According to r²SCAN+rVV10, the ruthenium silver phosphide Ru2AgP3 (Pnma, #62) has a unit cell volume of 352.8 Å³, a number of formula units Z of 4 and a volume per atom of 14.70 Å³. According to DFT-LDA, Ru2PS2Br (P21, #4) has a unit cell volume (12 atoms) of 185.8 Å³. According to r²SCAN, intermetallic PdBe12 (I4/mmm, #139) has a unit cell volume (Z = 2) of 220.2 Å³. At the r²SCAN level, TiO2(B) (C2/m) shows a unit cell volume (24 atoms) of 285.4 Å³. At the MACE-MPA-0+D3(BJ) (machine-learned potential) level, the rubidium potassium calcium fluoride RbKCa2F6 (Fm-3m, #225) shows a unit cell volume (40 atoms) of 719.8 Å³. At the SevenNet-l3i5 (machine-learned potential) level, the potassium scandium oxide KScO2 (P63/mmc, #194) shows a unit cell volume (Z = 2) of 112.8 Å³ and a volume per atom of 14.10 Å³. According to r²SCAN+rVV10, BaSrTaNbO6 (F-43m, #216) has a unit cell volume of 535.7 Å³ and a number of formula units Z of 4. According to r²SCAN+rVV10, NbNF2 (P21/c, #14) has a unit cell volume of 402.6 Å³ and a number of formula units Z of 8. According to r²SCAN-L, Ge4SSe2Te (R3m, #160) has a unit cell volume (hexagonal axes) of 587.9 Å³ and a number of formula units Z of 3. According to r²SCAN+rVV10, the zirconium bromide ZrBr (R-3m, #166) has a unit cell volume (hexagonal axes, Z = 6) of 301.1 Å³. According to vdW-DF-cx, the potassium rhodium tin bromide KRhSnBr6 (R3, #146) has a unit cell volume (hexagonal axes) of 777.9 Å³ and a number of formula units Z of 3. According to r²SCAN, Cr2Ni9Sn (P4/mmm) has a unit cell volume (Z = 1) of 138.0 Å³. At the MACE-MPA-0 (machine-learned potential) level, the cesium copper bromide CsCuBr3 (P63/mmc, #194) shows a unit cell volume (10 atoms) of 328.6 Å³. At the GGA-PBE level, the manganese cobalt boride Mn2Co21B6 (Fm-3m, #225) shows a unit cell volume of 1129 Å³, a number of atoms in the cell of 116 and a volume per atom of 9.735 Å³. According to GGA-PBEsol, PtGe2 (Pnnm) has a unit cell volume (6 atoms) of 104.3 Å³ and a volume per atom of 17.38 Å³. At the r²SCAN level, Zr2MoMg (P4/mmm) shows a unit cell volume of 82.50 Å³ and a number of atoms in the cell of 4. According to r²SCAN+SOC, the magnesium gallium nitride Mg2GaN (R-3m, #166) has a unit cell volume (hexagonal axes) of 186.0 Å³ and a number of formula units Z of 3. At the r²SCAN+D3(BJ) level, the calcium lead oxide Ca2PbO4 (Pbam, #55) shows a unit cell volume of 192.4 Å³ and a number of formula units Z of 2. At the r²SCAN+U level, the lanthanum copper manganese oxide La24Cu7MnO48 (C2/m, #12) shows a unit cell volume (160 atoms) of 2386 Å³. According to rVV10, Mo2ReSSe5 (Cm, #8) has a unit cell volume (18 atoms) of 371.3 Å³ and a volume per atom of 20.63 Å³. At the DFT-LDA level, the rubidium cesium lead arsenide RbCsPb2As2 (C2/m, #12) shows a unit cell volume of 401.8 Å³, a number of formula units Z of 2 and a volume per atom of 33.48 Å³. At the r²SCAN level, Ti3V3C4Si2 (P3m1, #156) shows a unit cell volume of 134.1 Å³, a number of atoms in the cell of 12 and a volume per atom of 11.17 Å³. At the SevenNet-0 (machine-learned potential) level, intermetallic RuIr2Co2 (R-3m, #166) shows a unit cell volume (hexagonal axes, Z = 3) of 198.7 Å³ and a volume per atom of 13.25 Å³. According to EAM (force field), auricupride (AuCu3) has a unit cell volume of 52.11 Å³ and a number of atoms in the cell of 4. According to HSE, Ca6La5AuGa18O6S36 (P1, #1) has a unit cell volume (72 atoms) of 1597 Å³. At the r²SCAN level, CdHgGeSe4 (I-4, #82) shows a unit cell volume (Z = 2) of 379.9 Å³. According to r²SCAN+U, the mercury tantalum oxide HgTaO3 (R-3, #148) has a unit cell volume (hexagonal axes, 30 atoms) of 639.0 Å³ and a volume per atom of 21.30 Å³. According to PBE+D3(BJ), SbNbCl8 (C2/m, #12) has a unit cell volume of 533.3 Å³ and a number of formula units Z of 2. At the r²SCAN level, Au3In (Pm-3m) shows a unit cell volume of 73.58 Å³, a number of atoms in the cell of 4 and a volume per atom of 18.39 Å³. According to MACE-MPA-0 (machine-learned potential), Ta2Si3C5 (P3m1, #156) has a unit cell volume of 119.4 Å³ and a number of atoms in the cell of 10. According to GGA-PBEsol, the magnesium mercury sulfide MgHgS2 (C2/m, #12) has a unit cell volume of 172.9 Å³ and a number of atoms in the cell of 8. At the r²SCAN level, intermetallic Lu11Sn10 (I4/mmm, #139) shows a unit cell volume of 2151 Å³, a number of atoms in the cell of 84 and a volume per atom of 25.61 Å³.